{"formula": "HfB₂O₅", "sg": "#140", "xc": "DFT (r2SCAN)", "conventional cell volume (Z = 4) [Å³]": 319.4}
{"formula": "NiAl2", "sg": "P21/m", "xc": "DFT-PBEsol", "conventional cell volume [Å³]": 79.96, "number of formula units Z": 2}
{"formula": "PbSnO2", "sg": "P4mm", "xc": "rev-vdW-DF2", "conventional cell volume (4 atoms) [Å³]": 75.90}
{"formula": "ScAuSnS₂Se", "sg": "#63", "xc": "DFT-PBEsol", "conventional cell volume [Å³]": 538.1, "number of formula units Z": 4, "volume per atom [Å³]": 22.42}
{"formula": "MgCaNi2P2", "sg": "P-3m1", "xc": "DFT-PBEsol", "conventional cell volume (6 atoms) [Å³]": 89.39}
{"formula": "GaAlP₂", "sg": "#115", "xc": "SevenNet-l3i5 (machine-learned potential)", "conventional cell volume [Å³]": 83.28, "number of formula units Z": 1, "volume per atom [Å³]": 20.82}
{"formula": "NbN", "sg": "I41md", "xc": "DFT-PBE", "conventional cell volume (Z = 4) [Å³]": 87.50}
{"formula": "Ti₂AuAg", "sg": "#25", "xc": "EAM (force field)", "conventional cell volume (4 atoms) [Å³]": 71.18}
{"formula": "VAs (vanadium arsenide)", "sg": "#63", "xc": "DFT (r2SCAN)", "conventional cell volume [Å³]": 130.9, "number of atoms in the cell": 8}
{"formula": "BiTh₃Se₄Cl", "sg": "#6", "xc": "HSEsol", "conventional cell volume [Å³]": 228.2, "number of atoms in the cell": 9, "volume per atom [Å³]": 25.36}
{"formula": "Co₄RhIr", "sg": "#71", "xc": "DFT (r2SCAN)", "conventional cell volume [Å³]": 145.8, "number of atoms in the cell": 12, "volume per atom [Å³]": 12.15}
{"formula": "SrTiI₂", "sg": "#164", "xc": "DFT-PBEsol", "conventional cell volume (Z = 1) [Å³]": 110.1}